Computed values

When tetragonal Cu₂MnSrBaAs₂O₂ (space group #107) is calculated with r2SCAN+SOC, the spin contribution to the magnetization is 0.30 T.
We ran r2SCAN+SOC on tetragonal Sn₄Ni₁₅Mn (space group #123) and found that its spin contribution to the magnetization is 0.33 T.
In the lab, CoS2 (Pa-3) shows a saturation moment per atom of 0.28 μB (bulk, printed per Co atom). When pyrite cobalt disulphide is calculated with r2SCAN+SOC, the spin contribution to the magnetization is 0.28 T.
When cubic AlMnCrTi (space group #216) is calculated with r2SCAN+SOC, the spin contribution to the magnetization is 0.52 T.